First-principles data

CoGe$_{2}$Sm$_{2}$ in C2/m / r²SCAN (remark: 4f levels left out) / calculated band gap E$_{g}$ 0.00 eV
PtSe$_{2}$ in P$\bar{3}$m1, at the r²SCAN equilibrium geometry / PBE0 (remark: it relaxed far from the starting structure) / calculated band gap E$_{g}$ 1.44 eV; vs experiment: PtSe2 (1T, P-3m1): band gap 0.62 eV (film, bilayer, scanning tunneling spectroscopy)
Cd$_{2}$Mg$_{4}$S$_{3}$Se$_{3}$ in P3m1 / HSE12s / calculated band gap E$_{g}$ 2.57 eV
AgBa$_{2}$CoN in P4/mmm / HSE / calculated band gap E$_{g}$ 0.00 eV